Simulation summary

Sb1 Sr1 Ti1 (I4/mmm) by DFT-PBEsol => cell volume 320.7 Å³, number of atoms in the cell 12, volume per atom 26.73 Å³
B2 C1 Eu1 Ni2 (I4/mmm) by DFT-r2SCAN => cell volume 133.6 Å³, number of formula units Z 2, volume per atom 11.13 Å³
KNaSe (Pnma) by DFT-r2SCAN => cell volume (Z = 4) 335.5 Å³
Al1 Br1 O4 Sb2 (P4/mmm) by DFT-PBEsol => cell volume (8 atoms) 114.1 Å³, volume per atom 14.26 Å³
Tb3WO6(BO3) (P63) by DFT-r2SCAN => cell volume (28 atoms) 333.8 Å³
rock-salt scandium arsenide (Fm-3m) by DFT-r2SCAN => cell volume (8 atoms) 164.1 Å³
Bi2 Ge1 S4 (I-4m2) by SevenNet-l3i5 (machine-learned potential) => cell volume 351.8 Å³, number of atoms in the cell 14
O4 Ti1 V1 (I-4m2) by DFT-r2SCAN => cell volume 133.1 Å³, number of formula units Z 2
Al39 Ti19 Zr2 (Pmm2) by DFT-r2SCAN => cell volume (60 atoms) 958.2 Å³
Be1 S2 Zn1 (Pmn21) by PET-MAD-S 1.6 (machine-learned potential) => cell volume (8 atoms) 134.9 Å³
Al1 Co2 Cu1 Pt2 (P4mm) by DFT-PBEsol => cell volume 75.71 Å³, number of atoms in the cell 6
cesium oxide (Fm-3m) by DFT-r2SCAN => cell volume (12 atoms) 371.3 Å³
I1 Na1 O3 (P213) by DFT-PBEsol => cell volume 311.6 Å³, number of atoms in the cell 20
Ba1 Br4 Zn1 (I41/a) by DFT-r2SCAN => cell volume 790.6 Å³, number of formula units Z 4
ceria (CeO2) by MACE-MPA-0+D3(BJ) (machine-learned potential) => cell volume (Z = 4) 160.1 Å³
Ir2 Pd1 Pt1 Si4 (Pm) by DFT-PBEsol => cell volume (Z = 1) 115.5 Å³, volume per atom 14.43 Å³
Co1 Ga2 Pt1 Te6 (R3) by r2SCAN+rVV10 => cell volume (hexagonal axes) 774.3 Å³, number of formula units Z 3
Ge1 Ta2 (I4/mmm) by PET-MAD-S 1.6 (machine-learned potential) => cell volume 102.9 Å³, number of formula units Z 2, volume per atom 17.16 Å³
C6H6N4Ni (Pbcn) by r2SCAN+rVV10 => cell volume 654.2 Å³, number of atoms in the cell 68
Ag2 Ca3 Cu1 (Cmmm) by DFT-PBEsol => cell volume (12 atoms) 278.2 Å³
N3 Ti2 Y1 (P-3m1) by DFT-r2SCAN => cell volume 65.88 Å³, number of atoms in the cell 6
KBe2NpBr8 (R-3) by r2SCAN+rVV10 => cell volume (hexagonal axes) 1055 Å³, number of formula units Z 3
BaSnS3 (Pnma) by PET-MAD-S 1.6 (machine-learned potential) => cell volume (Z = 4) 498.3 Å³
rock-salt strontium oxide by r2SCAN+D3(BJ) => cell volume (Z = 4) 135.7 Å³
orthorhombic perovskite ScVO3 by DFT-HSE06 => cell volume (20 atoms) 204.1 Å³, volume per atom 10.20 Å³
O4 Pt1 Ru1 (I41md) by DFT-r2SCAN => cell volume 257.0 Å³, number of formula units Z 4
Hg6 S2 Se1 Te3 (P3m1) by Stillinger-Weber (force field) => cell volume (12 atoms) 355.4 Å³
Bi2 Nb1 (I4/mcm) by r2SCAN+rVV10 => cell volume 292.2 Å³, number of atoms in the cell 12
Ni6 P1 (Pmmn) by DFT-PBE => cell volume (14 atoms) 157.4 Å³, volume per atom 11.24 Å³
Nb1 O6 Tl1 W1 (Ima2) by DFT-r2SCAN => cell volume (36 atoms) 569.2 Å³
LuO2 (C2/m) by DFT-PBEsol => cell volume (Z = 4) 143.4 Å³
germanium (R-3m) by DFT (LDA) => cell volume (hexagonal axes, 3 atoms) 55.62 Å³, volume per atom 18.54 Å³